First-principles data

## monoclinic AcPuRb₂S₄ (space group P2/m)
r2SCAN+rVV10 results
distance to the convex hull: 14 meV atom⁻¹
crystal binding energy relative to isolated atoms: 4.74 eV/atom
mass per unit volume: 5.24 g/cm3
SOC-corrected formation energy: -2.043 eV/atom

## monoclinic C₆H₃I₃ (space group C2/c)
LDA results
hole effective mass mh* harmonically averaged over directions: 2.113 m₀